First-principles data

Calculations on Rb$_{2}$NaPuOF$_{5}$ [No. 107] with DFT-r2SCAN yield a magnetic moment of 4.0 μB/formula unit.
Calculations on AlB2-type chromium diboride [No. 191] with DFT-PBE (remark: other calculations of this phase find no net moment) yield a total magnetic moment per formula unit of 0.79 μB.
With DFT-r2SCAN, we obtain for Co$_{2}$OF$_{2}$ [No. 12] (remark: another spin order may be lower) a total spin moment per formula unit of 6.0 μB.
Calculations on ErZn$_{5}$ [No. 191] with DFT-r2SCAN (remark: another spin order may be lower) yield a magnetic moment of 2.83 μB per formula unit.
With DFT-HSE06, we obtain for tricobalt boride [No. 121] (remark: another spin order may be lower) a total magnetic moment of 4.98 μB per formula unit.
With r2SCAN+D4, we obtain for triniobium octaiodide [No. 156] a total magnetic moment per formula unit of 0.00 μB.
Calculations on NiSe [R3m] with DFT-r2SCAN (remark: the magnetic order is undecided) yield a total magnetic moment of 0.00 μB/formula unit.
With DFT-r2SCAN, we obtain for LBO (LBO) [No. 33] a net magnetic moment of 0.00 μB/formula unit.
With r2SCAN+rVV10, we obtain for antimony thiophosphate [No. 2] a magnetic moment of 0.00 μB per formula unit.
Calculations on Na$_{2}$LiNbSe$_{4}$ [No. 5] with r2SCAN+rVV10 yield a net moment of 0.00 μB per formula unit.
Calculations on C$_{2}$Cl$_{4}$F$_{2}$ [No. 12] with r2SCAN+rVV10 yield a total spin moment of 0.00 μB/formula unit.
Calculations on MgTeO$_{4}$ [No. 65] with DFT-r2SCAN yield a net magnetic moment per formula unit of 0.00 μB.
With r2SCAN+U, we obtain for SrCoIrO$_{6}$ [No. 149] a net moment of 0.00 μB per formula unit.
With DFT-PBEsol, we obtain for HfTiMn$_{4}$ [No. 216] a total magnetic moment per formula unit of 2.37 μB.
Calculations on ZnCoTe$_{2}$O$_{6}$ [No. 14] with DFT-PBEsol (remark: another spin order may be lower) yield a net moment per formula unit of 3.0 μB.
Calculations on SrLa$_{5}$BiSe$_{7}$ [No. 1] with DFT-r2SCAN yield a magnetic moment per formula unit of 0.00 μB.